Calculated properties

Compound, Space group, Case, measured, Functional, Result
Sc3AsTe3, P21/m, at 300 K, -, r²SCAN+rVV10, median free path (heat carriers) 42 nm; median speed (heat carriers) 1.8 km/s; median lifetime (heat carriers) 23 ps
AlNbO₃, Pmn2₁, -, -, r²SCAN, density 5.11 g/cm³; energy above competing phases 49 meV/atom; cohesive energy 6.61 eV/atom
Dy₂S₃, Pnma, -, -, r²SCAN, mean Bader charge (Dy) 1.95 e; mean Bader charge (S) -1.30 e
TiVPd₄, Pmmm, -, -, r²SCAN, plasma frequency 3.19 eV; rms Fermi velocity 2.59 ×10⁵ m/s; resistivity times mean free path 15.7 ×10⁻¹⁶ Ω m²; lowest plasma frequency 2.73 eV; highest plasma frequency 3.81 eV; resistivity times mean free path along best axis 14.2 ×10⁻¹⁶ Ω m²
Ti₁₀CoSnSb₄, I422, -, -, r²SCAN, elastic constant (C11) 242 GPa; elastic constant (C12) 95.9 GPa; elastic constant (C13) 64.6 GPa; elastic constant (C33) 208 GPa; elastic constant (C44) 52.1 GPa; elastic constant (C66) 88.1 GPa
filled skutterudite CeFe₄P₁₂, Im3̄, r2SCAN-optimized structure, "optical gap = 0.23 eV (filled skutterudite, optical)", "G₀W₀@r²SCAN, plus r²SCAN's shift by spin-orbit coupling", calculated band gap 0.69 eV
CsNaMnCl₄, P2₁/m, -, -, r²SCAN+U+rVV10, electron density of states mass 0.54 m_e; effective density of conduction states at 300 K 1e+19 per cm³; distance to the next conduction band of its spin 0.19 eV; hole mass 2.5 m_e; hole density of states mass 7.8 m_e; effective density of valence states at 300 K 5.5e+20 per cm³
ordered Ga₀.₅Al₁.₅S₃, Pc, -, -, HSE, calculated least direct gap 3.66 eV